First-principles data

formula  symmetry  theory  result
monoclinic BiNpF  #12  r²SCAN  bandgap calculated with spin–orbit coupling (SOC) 0.00 eV
BaRh2BiSb  P21/m  r²SCAN  reflectance at 450 nm 36 %; reflectance at 550 nm 48 %; reflectance at 633 nm 51 %; reflectance at 650 nm 52 %
monoclinic V2NiPd8  #12  r²SCAN  resistivity–mean free path product along the worst axis 18.1 ×10⁻¹⁶ Ω m²; degree of transport spin polarisation -27 %
cubic PbSn3Cl8  #221  r2SCAN+rVV10  formation energy per atom -1.2 eV atom⁻¹